Compound, Space group, Theory, Result
intermetallic GdRuCu, "Imma, no. 74", DFT (r2SCAN), energy above the convex hull 0.0 meV atom⁻¹; cohesive energy E_c 4.98 eV atom⁻¹; density of states at the Fermi level 0.65 per eV per atom; bare electronic specific heat coefficient γ 4.62 mJ/(mol K²); crystal density 10.4 g/cc
intermetallic CrNi3Rh4, "Pmma, no. 51", DFT (r2SCAN), energy above the convex hull 62 meV atom⁻¹; cohesive energy E_c 4.92 eV atom⁻¹; density of states at the Fermi level 1.18 per eV per atom; bare electronic specific heat coefficient γ 22.24 mJ/(mol K²); crystal density 10.53 g/cc
vanadium nickel phosphide (VNi4P2), "P42/mnm, no. 136", DFT (r2SCAN), energy above the convex hull 51 meV atom⁻¹; cohesive energy E_c 4.85 eV atom⁻¹; density of states at the Fermi level 0.51 per eV per atom; bare electronic specific heat coefficient γ 8.40 mJ/(mol K²); crystal density 7.18 g/cc
C16H10CdN6S2, P-1, r2SCAN+rVV10, heat capacity at constant volume (50 K) 88 J/(mol K); heat capacity at constant volume (100 K) 172 J/(mol K); heat capacity at constant volume (200 K) 276 J/(mol K); heat capacity at constant volume (298 K) 371 J/(mol K); heat capacity at constant volume (600 K) 578 J/(mol K); heat capacity at constant volume (1000 K) 710 J/(mol K)